{"compound": "Co5FePd", "space_group": "R3m, rhombohedral", "system": "[11-20] axis strained uniaxially by -2.4%", "method": "EAM (force field)", "energy relative to the unstrained cell [meV/atom]": 3.462, "uniaxial stress, positive in tension [GPa]": -4.148}